L12 Ni3Ge in Pm-3m / vdW-DF-cx / lowest ω_opt(Γ) (< 0 if imaginary): 168.4 cm-1
IrTi3 in Fm-3m, No. 225 / PBEsol / lowest ω_opt(Γ) (< 0 if imaginary): 176.8 cm-1
CdZn6Te7 in R3m / MACE-MPA-0 (machine-learned potential) / lowest ω_opt(Γ) (< 0 if imaginary): 19.66 cm-1
Au2BaSe2SnTe2 in C2, No. 5 / PBEsol (remark: doubtful: it relaxed to a cell whose proportions differ from the given one's by over 8%) / lowest ω_opt(Γ) (< 0 if imaginary): 25.69 cm-1
Cl4In3O4V in Fmm2, No. 42 / rVV10 / lowest ω_opt(Γ) (< 0 if imaginary): 73.96 cm-1
CuGeF6 in P-1, -1% biaxial strain in the (001) plane / r2SCAN / lowest ω_opt(Γ) (< 0 if imaginary): 123.6 cm-1
As2BaMg2 in I4/mmm, No. 139 / PBEsol / lowest ω_opt(Γ) (< 0 if imaginary): 57.24 cm-1 / mean κ_lat (T = 300 K): 3.016 W/m-K / κ_lat ⊥ c at room temperature: 3.682 W/m-K / lattice contribution to the c-axis thermal conductivity at room temperature: 1.686 W/m-K / direction-averaged lattice contribution to the thermal conductivity at room temperature with every element isotopically pure: 3.171 W/m-K
AlCNb in P4/nmm, No. 129 / PBEsol / lowest ω_opt(Γ) (< 0 if imaginary): 124.2 cm-1